r²SCAN run on RuRh9Pt2 [P4/mmm] finished: ⟨V_Bader⟩(Ru) = 13.4 Å3, ⟨V_Bader⟩(Rh) = 13.6 Å3, ⟨V_Bader⟩(Pt) = 15.8 Å3
r2SCAN+rVV10 run on BaLa2S4 [I-42d, no. 122] finished: ⟨V_Bader⟩(Ba) = 24.0 Å3, ⟨V_Bader⟩(La) = 21.0 Å3, ⟨V_Bader⟩(S) = 27.8 Å3
r²SCAN run on Sc6As2P3Te [C2/m, no. 12] finished: ⟨V_Bader⟩(Sc) = 11.0 Å3, ⟨V_Bader⟩(As) = 30.2 Å3, ⟨V_Bader⟩(P) = 28.3 Å3, ⟨V_Bader⟩(Te) = 33.5 Å3
r²SCAN run on La3Cu6Ga5 [Immm, no. 71] finished: ⟨V_Bader⟩(La) = 21.3 Å3, ⟨V_Bader⟩(Cu) = 16.0 Å3, ⟨V_Bader⟩(Ga) = 18.7 Å3
r2SCAN+rVV10 run on CaZrSb2 [R3m, no. 160] finished: ⟨V_Bader⟩(Ca) = 15.3 Å3, ⟨V_Bader⟩(Zr) = 16.3 Å3, ⟨V_Bader⟩(Sb) = 40.9 Å3
r2SCAN+rVV10 run on La4GaSbN [Cmcm, no. 63] finished: ⟨V_Bader⟩(La) = 25.1 Å3, ⟨V_Bader⟩(Ga) = 40.5 Å3, ⟨V_Bader⟩(Sb) = 44.6 Å3, ⟨V_Bader⟩(N) = 14.7 Å3
r²SCAN run on antiperovskite Ce3AlN [Pm-3m, no. 221] finished: ⟨V_Bader⟩(Ce) = 23.4 Å3, ⟨V_Bader⟩(Al) = 35.4 Å3, ⟨V_Bader⟩(N) = 13.0 Å3
r²SCAN run on YSc15Zr4 [P4/mmm, no. 123] finished: ⟨V_Bader⟩(Y) = 25.4 Å3, ⟨V_Bader⟩(Sc) = 19.4 Å3, ⟨V_Bader⟩(Zr) = 45.7 Å3
r²SCAN run on Mn3Fe9Co [P1, no. 1] finished: ⟨V_Bader⟩(Mn) = 12.1 Å3, ⟨V_Bader⟩(Fe) = 12.0 Å3, ⟨V_Bader⟩(Co) = 11.9 Å3
r²SCAN run on La2Ag3In4Ga [P-4m2, no. 115] finished: ⟨V_Bader⟩(La) = 25.4 Å3, ⟨V_Bader⟩(Ag) = 24.2 Å3, ⟨V_Bader⟩(In) = 24.3 Å3, ⟨V_Bader⟩(Ga) = 21.9 Å3
r²SCAN run on La2Pd4CuGe3 [P-4m2, no. 115] finished: ⟨V_Bader⟩(La) = 21.6 Å3, ⟨V_Bader⟩(Pd) = 20.2 Å3, ⟨V_Bader⟩(Cu) = 14.3 Å3, ⟨V_Bader⟩(Ge) = 17.8 Å3
r²SCAN run on V4FeNi5 [P4/mmm, no. 123] finished: ⟨V_Bader⟩(V) = 10.1 Å3, ⟨V_Bader⟩(Fe) = 10.7 Å3, ⟨V_Bader⟩(Ni) = 12.8 Å3